DFT results

Calculations on monoclinic B4La2MnRh4 (space group C2/m) with PBEsol yield a cell volume of 302.2 Å³ and a number of atoms in the cell of 22. With r²SCAN+rVV10, we obtain for tetragonal CuNRa (space group P4/mmm) a unit cell volume of 63.96 Å³, a number of atoms in the cell of 3 and a volume per atom of 21.32 Å³. Calculations on tetragonal BiPPd12Y2 (space group I4/mmm) with PBEsol yield a cell volume (32 atoms) of 517.8 Å³. Calculations on WMnRuAl (space group F-43m) with PBEsol yield a volume of the unit cell of 211.2 Å³ and a number of atoms in the cell of 16. Calculations on RhGeTe (space group P21/c) with r²SCAN+rVV10 yield a volume of the conventional unit cell (12 atoms) of 238.6 Å³. With r2SCAN, we obtain for orthorhombic BMn3 (space group Pnma) a unit cell volume (16 atoms) of 188.3 Å³. With PBE, we obtain for rhombohedral AgGa (space group R-3m) a conventional cell volume (hexagonal axes) of 106.6 Å³ and a number of atoms in the cell of 6. With r2SCAN, we obtain for MnPd4Cu (space group P-1) a conventional cell volume of 86.28 Å³ and a number of atoms in the cell of 6. Calculations on cubic AlN4Sc3 (space group P-43m) with MACE-MPA-0 (machine-learned potential) yield a unit cell volume (8 atoms) of 109.2 Å³ and a volume per atom of 13.65 Å³. Calculations on orthorhombic HfO6PbSr2 (space group Pmm2) with PBEsol yield a unit cell volume (10 atoms) of 144.9 Å³. Calculations on triclinic Ga3InO6 (space group P-1) with HSE06 yield a volume of the conventional unit cell of 227.8 Å³ and a number of atoms in the cell of 20. Calculations on monoclinic Cs2Ir3RbS6 (space group Cm) with PET-MAD-S 1.6 (machine-learned potential) yield a cell volume of 531.4 Å³ and a number of atoms in the cell of 24.